Simulation summary

## Y₃ScO₆ (Cmc2₁)
r²SCAN results
electron Fröhlich parameter αe: 5.64
αh: 5.18
binding energy of the hole polaron: 393 meV
mean polar LO phonon energy: 70 meV

## YZn(111) (Pm-3m) deposited on ScAlO₃(110) (Pnma), coincidence cell 3
r2SCAN+rVV10 results
minimum interfacial distance: 2.12 angstrom
potential step due to the interface dipole: 0.333 eV

## Cs₂PbZnBr₆ (Fm-3m)
r2SCAN+SOC results
energy separation of the spin-split valence bands: 0.00 meV
coefficient α of the SOC-induced valence-band spin splitting: 0.00 eV Å
energy separation of the spin-split conduction bands: 0.00 meV
conduction-band spin-splitting coefficient α: 0.00 eV Å

## CrGeNbO₆ (P4₂nm), at 300 K
r2SCAN+U results
lattice contribution to the thermal conductivity along a within one grain of size 100 nm: 8.8 W/m·K
b-axis lattice thermal conductivity of a single 100 nm grain: 8.8 W/m·K
intragranular κ_lat along the c axis (grain size 100 nm): 8.0 W/m·K

## Li₂Sr₃Sn₂ (Immm)
r²SCAN results
remark: the magnetic order is undecided
maximum magnetic moment on an individual atom: 0.02 Bohr magnetons
μ0M: 0.02 T
absolute value of the spin polarization at EF: 24 %

## Ba₂SrIn₂As₄ (C2/m)
r2SCAN and r2SCAN+rVV10 results
static k value: 20.5

## monoclinic hafnium oxide, aluminum–lutetium complex (Al_{Hf}–Lu_{Hf})
PBE0 results
remark: the host may rearrange around Al_Hf–Lu_Hf(0)
(0/2-) level relative to the valence band maximum: 1.66 eV

## K₂Sn₂O₃ (I2₁3), electrons as charge carriers
HSE06+SOC results
thermoelectric power (TEP) at 900 K with doping of 1e+18 per cubic centimetre: -694 uV/K
thermoelectric power (TEP) at 900 K with doping of 1e+19 per cubic centimetre: -497 uV/K
thermoelectric power (TEP) at 900 K with doping of 1e+20 per cubic centimetre: -306 uV/K
thermoelectric power (TEP) at 900 K with doping of 1e+21 per cubic centimetre: -148 uV/K